{"formula": "Ca5Ag4Sn", "sg": "P4/mmm, #123", "xc": "r2SCAN", "nearest neighbours (Ca–Ag) [Å]": 3.18, "nearest neighbours (Ca–Sn) [Å]": 3.31}
{"formula": "K2Co(SO4)2·6H2O", "sg": "P21/c, #14", "xc": "r²SCAN+U", "magnetic moment [μB per atom]": 0.10}
{"formula": "C4H10CuN12", "sg": "P21/c", "xc": "r²SCAN+rVV10", "electrons per atom (filled shells, Cu 3d)": 9.3, "band centre from the valence band top (filled shells, Cu 3d) [eV]": -2.43, "electrons per atom (filled shells, C 2p)": 2.6, "band centre from the valence band top (filled shells, C 2p) [eV]": -5.81, "electrons per atom (filled shells, N 2p)": 3.4, "band centre from the valence band top (filled shells, N 2p) [eV]": -5.01}
{"formula": "Zr2TiC3", "sg": "P-3m1", "xc": "r2SCAN", "interband ε2 (0.5 eV)": 33, "interband ε2 (0.75 eV)": 33, "interband ε2 (1 eV)": 25, "interband ε2 (1.25 eV)": 20, "interband ε2 (1.5 eV)": 18, "interband ε2 (2 eV)": 16}
{"formula": "ScZnSn", "sg": "P63/mmc, #194", "xc": "r2SCAN", "superconducting temperature at other mu star (0.10) [K]": 0.00, "superconducting temperature at other mu star (0.16) [K]": 0.00}
{"formula": "TaSi7C8", "sg": "P3m1", "xc": "PET-OMat-S (machine-learned potential)", "formation energy [eV per atom]": -0.17}
{"formula": "a-SiO2–SrO–Ta2O5 (64.1 mol% SiO2, 25.4 mol% SrO, 10.5 mol% Ta2O5)", "xc": "r2SCAN", "remark": "a learned potential made the glass", "formation energy [eV/atom]": -3.037}
{"formula": "a-Ge11As30Te43S16 (at.%)", "xc": "r²SCAN+rVV10", "remark": "a learned potential made the glass; this method failed its lab check; its conductivities tend to be low", "Allen-Feldman thermal conductivity (100 K) [W/(m K)]": 0.120, "Allen-Feldman thermal conductivity (150 K) [W/(m K)]": 0.126, "Allen-Feldman thermal conductivity (200 K) [W/(m K)]": 0.128, "Allen-Feldman thermal conductivity (250 K) [W/(m K)]": 0.129, "Allen-Feldman thermal conductivity (400 K) [W/(m K)]": 0.130, "Allen-Feldman thermal conductivity (500 K) [W/(m K)]": 0.131}
{"formula": "YPt5Ge", "sg": "P4/mmm, #123", "xc": "r2SCAN", "remark": "metallic, and in good metals electrons carry most of the heat", "bulk over shear modulus": 2.71, "longitudinal sound speed [km/s]": 4.25, "transverse sound speed [km/s]": 2.11, "mean sound speed [km/s]": 2.37, "Debye temperature [K]": 275, "minimum lattice thermal conductivity [W/(m K)]": 0.72}
{"formula": "V3Co2Rh3", "sg": "Immm", "xc": "r2SCAN", "magnetisation [T]": 0.083, "spin polarisation at Fermi level [%]": 41}
{"formula": "Zn3GeTe2F6", "sg": "C2, #5", "xc": "r2SCAN", "remark": "signs depend on the cell's orientation", "piezoelectric stress coefficient (e34) [C/m²]": -0.01, "piezoelectric stress coefficient (e36) [C/m²]": 0.09}
{"formula": "MnF3 (manganese(III) fluoride)", "sg": "Pm-3m, #221", "xc": "r²SCAN+rVV10", "largest spin moment on one atom [μB]": 3.566, "measured": "MnF3 (monoclinic, C2/c): ordered moment = 4 μB (for Mn, 4.2 K)"}